First-principles data

According to HSE06, Hg3Be2Se4Te (No. 160) has a unit cell volume (hexagonal axes) of 762.2 Å³ and a number of formula units Z of 3.
According to r2SCAN, niobium tungsten aluminum carbide (Nb2WAlC2) (No. 186) has a unit cell volume (Z = 2) of 156.3 Å³ and a volume per atom of 13.02 Å³.
At the r2SCAN+U level, magnesium iron vanadium oxide (MgFeVO4) (No. 76) shows a unit cell volume (Z = 4) of 300.7 Å³.
According to r2SCAN, Ca2CuRhN2 (Pmmm) has a unit cell volume (6 atoms) of 94.68 Å³.
According to MS-B86bl, wurtzite CdS has a unit cell volume (4 atoms) of 104.2 Å³.
According to HSE06+D3, Kr (Im-3m) (remark: doubtful: two programs disagree under rVV10) has a unit cell volume (2 atoms) of 110.8 Å³.
According to MACE-MPA-0 (machine-learned potential), the Cr-Pt compound CrPt3 (No. 194) has a unit cell volume (Z = 4) of 240.4 Å³ and a volume per atom of 15.03 Å³.
According to PBEsol, SnGeS2 (No. 166) has a unit cell volume (hexagonal axes, 12 atoms) of 254.7 Å³.
According to r2SCAN+rVV10, C7H7ClN2 (No. 9) has a unit cell volume of 682.0 Å³ and a number of atoms in the cell of 68.
According to r2SCAN, lithium tin arsenide (LiSn2As2) (No. 166) has a unit cell volume (hexagonal axes, 15 atoms) of 359.1 Å³.
At the PBEsol level, LaIrZn (P-6m2) shows a unit cell volume (Z = 1) of 63.70 Å³.
At the r2SCAN+U level, rubidium calcium neptunium bromide (RbCa2NpBr8) (No. 10) shows a unit cell volume (12 atoms) of 439.6 Å³.